First-principles data

At the DFT (r2SCAN) level, CaIn₂O₄ (space group Fd3̄m) shows a Frohlich mass (hole) of 3.5 m_e and a Frohlich mass (electron) of 0.32 m_e.
According to DFT (r2SCAN), InGeS₃ (space group P3̄1m) has a Frohlich mass (hole) of 1.7 m_e and a Frohlich mass (electron) of 0.21 m_e.
At the DFT (r2SCAN) level, ZnScRhO₄ (space group Imma) shows a Frohlich mass (hole) of 2.0 m_e and a Frohlich mass (electron) of 0.60 m_e.